Calculated properties

Fr2NaInF6 (space group Fm-3m); PET-MAD-S 1.6 (machine-learned potential); formation energy: -3.00 eV/atom
BaAgSeF (space group P4/nmm); DFT-HSE06; ε_∞: 4.91; refraction index: 2.21; birefringence magnitude: 0.260; optical reflectivity at photon energies below E_g: 0.143; electronic polarisability: 12.1 Å³ per formula unit